Simulation summary

CdZnMg3 [Imm2] by HSEsol → unit-cell volume 207.1 Å³, number of formula units Z 2
cubic SnBaO3 [Pm-3m] by RPBE → unit cell volume (Z = 1) 74.90 Å³
La2CsI7 [Cmmm] by r²SCAN+rVV10 → conventional cell volume 1005 Å³, number of atoms in the cell 20, volume per atom 50.23 Å³
MgRb2Cl2Br2 [I4/mmm] by SevenNet-0+D3(BJ) (machine-learned potential) → unit cell volume 426.6 Å³, number of formula units Z 2, volume per atom 30.47 Å³
CoZr4 [I4/mmm] by r²SCAN → conventional cell volume (10 atoms) 205.4 Å³
HgSn3Pb2Se6 [Cm] by HSE → conventional cell volume (Z = 2) 690.4 Å³
body-centered orthorhombic BeH2 by revPBE → volume of the conventional unit cell (36 atoms) 304.2 Å³
Sm2VO8P [Pc] by r²SCAN → volume of the unit cell 298.3 Å³, number of formula units Z 2
Cd [Cmcm] by GGA-PBEsol → unit cell volume (4 atoms) 84.02 Å³
Sn3Si7 [Imm2] by r²SCAN → unit cell volume (20 atoms) 481.5 Å³
Pt7Li [Fm-3m] by GGA-PBE → volume of the conventional unit cell 484.6 Å³, number of formula units Z 4
Zr4O2SbS [P-6m2] by GGA-PBEsol → cell volume (8 atoms) 125.7 Å³, volume per atom 15.71 Å³
Sn2Au4Sr3Ba [C2] by r²SCAN → unit cell volume 564.7 Å³, number of formula units Z 2, volume per atom 28.23 Å³
W2Y3N6 [I4/mmm] by r²SCAN → cell volume 288.6 Å³, number of formula units Z 2
Fe2Co3Ga [P-3m1] by GGA-PBEsol → unit cell volume 133.3 Å³, number of formula units Z 2
Mg3CdS2Te2 [R3m] by r²SCAN → unit cell volume (hexagonal axes, 24 atoms) 676.8 Å³
SrCuSi2 [Pnma] by r²SCAN → unit cell volume (Z = 4) 313.4 Å³
Ca5OTe4 [I4/mmm] by SevenNet-l3i5 (machine-learned potential) → unit cell volume (Z = 2) 595.5 Å³
goosecreekite (CaAl2Si6O16·5H2O) by r²SCAN → unit cell volume (80 atoms) 908.8 Å³
double perovskite ReFeMn2O6 by r²SCAN → unit cell volume 208.6 Å³, number of atoms in the cell 20
Sr2CaBr6 [R-3m] by r²SCAN+rVV10 → volume of the unit cell (hexagonal axes) 946.3 Å³, number of atoms in the cell 27, volume per atom 35.05 Å³
Pu4O4ICl3 [I4mm] by GGA-PBEsol → volume of the unit cell 473.7 Å³, number of atoms in the cell 24
SiSn [Pmm2] by r²SCAN → cell volume V 216.8 Å³, number of atoms in the cell 8
KClF6 [R-3] by GGA-PBEsol → volume of the conventional unit cell (hexagonal axes, Z = 3) 353.9 Å³, volume per atom 14.75 Å³
Ti6C [Cmmm] by MS-PBEl → unit cell volume (14 atoms) 220.5 Å³, volume per atom 15.75 Å³
PbGeS3 [Cm] by LDA → unit cell volume (20 atoms) 477.6 Å³, volume per atom 23.88 Å³
Mn2PtSc3 [P4/mmm] by GGA-PBEsol → cell volume V (Z = 1) 97.38 Å³
Ni4Co4Ti [I4/mmm] by GGA-PBEsol → unit cell volume 193.5 Å³, number of atoms in the cell 18
AlInCuLiSe4 [I-4] by PBEsol+D3 → cell volume (Z = 2) 362.0 Å³
SnYLi [P6_3mc] by optB86b-vdW → cell volume 136.4 Å³, number of formula units Z 2, volume per atom 22.74 Å³
SnSr3BaS5 [Cm] by LDA → volume of the conventional unit cell 529.5 Å³, number of atoms in the cell 20
Ti2SiGe [Cmmm] by SevenNet-l3i5 (machine-learned potential) (remark: doubtful: it relaxed to a cell whose proportions differ from the given one's by over 8%) → volume of the unit cell 121.4 Å³, number of atoms in the cell 8, volume per atom 15.18 Å³